Task: estimate the r2SCAN meta-GGA result for Y₂Nb₄In₃C₃ in C2/c, monoclinic.
Answer: nearest neighbours (Nb–C) 2.16 Å, nearest neighbours (Y–C) 2.51 Å and nearest neighbours (In–In) 2.93 Å

Task: estimate the r2SCAN meta-GGA result for Rh2O3 in R-3c.
Answer: nearest neighbours (Rh–O) 2.03 Å

Task: estimate the r2SCAN meta-GGA result for Mg₅Zr₃ in P4/mmm, tetragonal.
Answer: nearest neighbours (Mg–Mg) 3.11 Å and nearest neighbours (Zr–Zr) 3.18 Å

Q: What does r²SCAN+rVV10 give for CeSeCl in P2₁/c, monoclinic?
A: The nearest neighbours (Ce–Cl) is 2.92 Å and the nearest neighbours (Ce–Se) is 2.93 Å.

Task: estimate the r2SCAN meta-GGA result for YPd₆Ga₄ in P6̄m2, hexagonal.
Answer: nearest neighbours (Pd–Ga) 2.51 Å and nearest neighbours (Y–Pd) 3.16 Å

Q: What does r2SCAN meta-GGA give for Ca₃MgIn₄ in P4/mmm, tetragonal?
A: The nearest neighbours (Mg–In) is 3.10 Å and the nearest neighbours (Ca–In) is 3.27 Å.

Task: estimate the r²SCAN+rVV10 result for Ag₂PoBr₈ in C2/m, monoclinic.
Answer: nearest neighbours (Br–Br) 2.38 Å, nearest neighbours (Ag–Br) 2.61 Å and nearest neighbours (Po–Br) 2.77 Å

Task: estimate the r2SCAN meta-GGA result for Ta₂Fe₃Ge in P6₃/mmc, hexagonal.
Answer: nearest neighbours (Fe–Fe) 2.34 Å, nearest neighbours (Fe–Ge) 2.48 Å and nearest neighbours (Ta–Ge) 2.84 Å

Task: estimate the r2SCAN meta-GGA result for K2MnCr2S6 in C2/m.
Answer: nearest neighbours (Mn–S) 2.37 Å, nearest neighbours (Cr–S) 2.42 Å and nearest neighbours (K–S) 3.13 Å

Q: What does r2SCAN meta-GGA give for Co₂Ta₉Se₆ in P6̄2m, hexagonal?
A: The nearest neighbours (Co–Ta) is 2.47 Å and the nearest neighbours (Ta–Se) is 2.54 Å.

Task: estimate the r2SCAN meta-GGA result for Cs₄Ag₃CuF₁₂ in Im3̄m, cubic.
Answer: nearest neighbours (Cu–F) 1.92 Å, nearest neighbours (Ag–F) 2.19 Å and nearest neighbours (Cs–F) 3.10 Å

Task: estimate the r2SCAN meta-GGA result for YHgTl in P3̄m1, trigonal.
Answer: nearest neighbours (Hg–Hg) 2.82 Å, nearest neighbours (Tl–Tl) 2.97 Å and nearest neighbours (Y–Tl) 3.18 Å